Formula	Symmetry	System	Theory	Remark	Result
Mg$_{8}$RuZn$_{2}$	C2/m	-	DFT-r2SCAN	-	bulk resistivity times mean free path along the axis where the product is largest 20.8 ×10⁻¹⁶ Ω m²
Si7C	P-43m	at 600 K	DFT-r2SCAN	-	100 × F$_{cubic}$/F$_{harmonic}$ at classical thermal displacements 20; percent 4-phonon contribution to τ⁻¹ of heat-carrying phonons 10; percentage contribution of tunneling to thermal conductivity 1
La$_{2}$Au$_{4}$ZnSi$_{3}$	P-4m2	-	DFT-r2SCAN	-	magnitude of e²qQ/h at the Zn site 7.51 MHz; highest NQR transition frequency for Zn 2.25 MHz
Ac$_{3}$Pt$_{4}$Si$_{2}$	C2/m	-	DFT-r2SCAN	-	L* value 78; a* (CIELAB colour) 1; b* value 11; C* 11
CaTe(100)/ScNiSb(110)	-	-	r2SCAN+rVV10	-	W$_{sep}$ 0.81 J m-2; minimum atom–atom distance between film and substrate 2.73 Å; interfacial dipole energy -0.75 eV
AgZnAsO$_{4}$	I-4	-	DFT-r2SCAN	-	shear modulus of elasticity 15.3 GPa; E-modulus 41.4 GPa; Poisson ratio 0.35; density 5.08 g/cm³; bulk modulus (K) 39.2 GPa; universal elastic anisotropy index 1.9
film of WSi$_{2}$ on Si(111), with Se segregation	-	-	r2SCAN with HSE06 band edges	this method failed its lab check	n-type barrier height 0.34 eV; p-type barrier height 0.78 eV
Rh$_{7}$PtGa$_{4}$	P-1	-	DFT-r2SCAN	-	D(E$_{F}$) 0.70 per eV per atom
C$_{6}$H$_{12}$O$_{2}$N$_{2}$	P-1	-	r2SCAN+rVV10 shifted to the HSE06 gap	-	principal refractive index at 589 nm (51° from b) 1.54; principal refractive index at 589 nm (axis inclined 27° to c) 1.65; principal refractive index at 589 nm (4° from a) 1.75
RbAuI$_{2}$Br$_{6}$	P-1	-	r2SCAN+rVV10	-	mean Bader atomic volume of rubidium 28.7 Å^3; mean Bader atomic volume of gold 23.6 Å^3; mean Bader atomic volume of iodine 43.3 Å^3; mean Bader atomic volume of bromine 36.2 Å^3
Li$_{2}$HPS$_{4}$	P1	under uniaxial strain of -3% in the [100] direction	DFT-PBEsol	-	atomic volume 18 Å³/atom
KMoBr$_{6}$	C2/c	-	r2SCAN+U+rVV10	-	magnitude of e²qQ/h at the Mo site 4.25 MHz; highest NQR transition frequency for Mo 1.13 MHz
Pb$_{4}$SSe$_{2}$Te	C2/m	(001) slab, 14.2 Å slab	PET-MAD-S 1.6 (machine-learned potential)	-	surface energy γ 0.4 J m-2
C$_{12}$H$_{10}$N$_{2}$NiO$_{4}$	C2/c	-	r2SCAN+rVV10	-	bulk-to-shear modulus ratio 3.40; longitudinal speed of sound 3.31 km/s; shear sound velocity 1.52 km/s; mean sound speed 1.71 km/s; θ$_{Debye}$ 230 K; κ$_{L}$,min 0.72 W/m-K
BaCa$_{2}$MgCu	P4/mmm	-	DFT-r2SCAN	-	local magnetic moment on Ba 0.14 μB
CrGeSbO$_{6}$	P4$_{2}$nm	-	r2SCAN+U	-	electron eff. mass (ab plane) 0.38 m_e; electron m* (∥ c) 0.37 m_e
CsI$_{4}$	P2$_{1}$/c	(001) slab, 15.3 Å slab	DFT-HSE06	-	surface ionisation energy 6.1 eV
Rb$_{3}$KF$_{4}$	Pm-3m	-	DFT-r2SCAN	-	r²SCAN energy gap without spin-orbit interaction 6.37 eV
Zn2V3O8	P63mc	-	DFT-HSE06	-	high-frequency dielectric constant 5.22; refractive index n 2.28; refractive index anisotropy (Δn) 0.436; normal-incidence reflectivity from ε$_{∞}$ 0.153; high-frequency polarizability α$_{∞}$ 19.1 Å³ per formula unit
Zn$_{2}$SnAs$_{2}$I$_{2}$	P-4m2	-	HSE06 with spin-orbit coupling where it matters	-	conduction-band effective mass 0.21 m_e
In$_{3}$SiS$_{4}$	I-43m	-	DFT-r2SCAN	-	calculated electronic band gap 0.0 eV
FeIr3	P4/mmm	-	DFT-r2SCAN	-	R(450 nm) 69 %; R(550 nm) 70 %; R(633 nm) 72 %; R(650 nm) 72 %
ScGa$_{2}$AlN$_{4}$	Pmm2	-	DFT-HSE06	-	ΔE$_{f}$ -1.1 eV/atom
BaIn$_{4}$	P-1	-	DFT-r2SCAN	-	elastic constant C$_{11}$ 72.5 GPa; elastic constant C$_{12}$ 32.1 GPa; elastic constant C$_{13}$ 21.1 GPa; elastic constant C$_{22}$ 42.7 GPa; elastic constant C$_{23}$ 24.8 GPa; elastic constant C$_{33}$ 79.8 GPa
Zn$_{7}$Al	P-6m2	-	DFT-r2SCAN	-	unscreened plasma frequency 7.77 eV; rms Fermi velocity ⟨v_F²⟩^(1/2) 12.4 ×10⁵ m/s; electrical resistivity times electron MFP 11.2 ×10⁻¹⁶ Ω m²; lowest plasma frequency ω$_{p}$ 6.71 eV; Drude plasma energy (maximum over directions) 9.56 eV; figure of merit ρλ along the optimal transport axis 8.40 ×10⁻¹⁶ Ω m²
NbPd2Al3	P4/mmm	-	DFT-r2SCAN	-	calculated electronic band gap 0.0 eV
Ti$_{2}$Mn$_{4}$NiAl$_{3}$	R-3m	-	DFT-PBEsol	-	compression modulus 175 GPa
SrZn$_{6}$	Pnma	-	DFT-r2SCAN	-	V$_{zz}$(Sr) -1.25 ×10²¹ V/m²; electric field gradient asymmetry η at the strontium nucleus 0.61; magnitude of e²qQ/h at the Sr site 9.25 MHz; highest NQR transition frequency for Sr 1.49 MHz
NbAu$_{4}$	R-3m	(0001) slab, 11.9 Å slab	DFT-PBEsol	-	DOS within ~0.2 eV of E$_{F}$ 0.496 states/eV per atom
Sr$_{2}$V$_{0.467}$Co$_{0.533}$O$_{4}$	I4/mmm	statistically disordered mixed crystal	r2SCAN+U	One of its two starts of the spins gave no result, and may have been far lower, so its energies are only upper limits	ΔE$_{f}$ -2.7 eV/atom
Y2RhAgAl4	Amm2	-	PET-OMAD-S (machine-learned potential)	-	compression modulus 88 GPa
CaCu5-type SrCu$_{5}$	P6/mmm	neutral copper vacancy (V$_{\mathrm{Cu}}$), 2c site (1/3, 2/3, 0), Cu-rich conditions	DFT-r2SCAN	-	defect formation energy without geometry optimisation 0.81 eV; change in net magnetisation 0.0 μB